Cs2CdSn3Se8 (P212121), Cd on Sn's site, site 4a at 0.23 0.43 0.98 | DD-RSH-CAM (remark: further charges may be stable) | charge-state transition level (2+/0) referenced to the VBM 0.98 eV | charge-state transition level (2+/0) under the CBM 1.63 eV | charge-state transition level (0/2−) referenced to the VBM 1.71 eV | charge-state transition level (0/2−) under the CBM 0.90 eV
rock-salt BaO, K-for-Ba substitution (K_Ba) | r2SCAN with HSE06 band edges (remark: further charges may be stable) | charge-state transition level (0/−) referenced to the VBM 0.35 eV | charge-state transition level (0/−) under the CBM 2.97 eV